Compound & Space group & Case & Theory & Remark & Result \\
\hline
tetragonal Cu1 O6 Sc1 Te1 & P4$_2$nm, tetragonal & - & r2SCAN & - & Te 5p electron count per atom (filled states) 1.2; occupied Te 5p band center relative to the valence band maximum -5.72 eV; O 2p electron count per atom (filled states) 5.0; occupied O 2p band center relative to the valence band maximum -2.74 eV \\
trigonal C1 Ge3 Sn1 Zr3 & P3m1, trigonal & - & MS-B86bl & - & density of states within about 0.2 eV of the Fermi energy 0.489 states/eV per atom \\
tetragonal Pt3 Sc4 Zn1 & P4/mmm, tetragonal & -1.6% biaxial strain in the (001) plane & PBEsol & doubtful & E$_{strained}$ − E$_{unstrained}$ 5.706 meV atom⁻¹ \\
rhombohedral C6 K2 Ni2 O15 & R$\bar{3}$c, rhombohedral & - & r²SCAN+U & - & cell volume per atom 12.0 Å³/atom \\
tetragonal Co1 Hg2 Mg1 Te4 & I$\bar{4}$2m, tetragonal & - & r²SCAN+rVV10 & - & formation enthalpy -0.31 eV atom⁻¹ \\
rhombohedral Co1 I12 Tb7 & R$\bar{3}$, rhombohedral & - & r²SCAN+rVV10 & - & modulus of rigidity 14.5 GPa; elastic modulus 35.7 GPa; Poisson coefficient 0.23; ρ 6.15 g/cm^3; bulk modulus 21.7 GPa; universal elastic anisotropy index 0.23 \\
rhombohedral Cd2 Hg1 O3 & R$\bar{3}$m, rhombohedral & Cd-site vacancy & HSE06 & further charges may be stable & transition level ε(+2/+1) measured from the VBM 0.55 eV; transition level ε(+2/+1) measured down from the CBM 0.76 eV; transition level ε(+1/-2) measured from the VBM 0.76 eV; transition level ε(+1/-2) measured down from the CBM 0.56 eV \\
triclinic Ag1 Bi3 S6 & P$\bar{1}$, triclinic & -0.8% uniaxial strain along [010] & PBEsol & - & lowest optical phonon frequency at Γ (imaginary shown as negative) 30.18 cm-1 \\
tetragonal Cr1 Ga1 O6 Sb1 & P4$_2$nm, tetragonal & - & r²SCAN+U & without LO-TO splitting & highest-frequency Γ mode without LO–TO splitting 793 cm-1 \\
orthorhombic In1 O1 Sc2 & Cmcm, orthorhombic & - & r2SCAN & - & interband imaginary permittivity ε″ at 0.5 eV 40; interband imaginary permittivity ε″ at 0.75 eV 27; interband imaginary permittivity ε″ at 1 eV 24; interband imaginary permittivity ε″ at 1.25 eV 21; interband imaginary permittivity ε″ at 1.5 eV 20; interband imaginary permittivity ε″ at 2 eV 17 \\
(010) orthorhombic La1 Se3 Yb1 surface & Cmcm, orthorhombic & terminated by a half-occupied layer of La, with 2 Se beneath & r²SCAN+rVV10 & - & surface energy γ 1.04 J m-2 \\
tetragonal As1 La2 O2 P1 Pd2 & P4mm, tetragonal & neutral As-on-P antisite, 32-atom cell & v2-sregTM & - & density of states within about 0.4 eV of the Fermi energy 0.402 states/eV per atom \\